First-principles data

* GeBiTe3 [R-3]: MACE-MPA-0+D3(BJ) (machine-learned potential) conventional cell volume (hexagonal axes) 965.4 Å³, number of formula units Z 6
* AgMgSr [P4/nmm]: rev-vdW-DF2 cell volume 168.1 Å³, number of atoms in the cell 6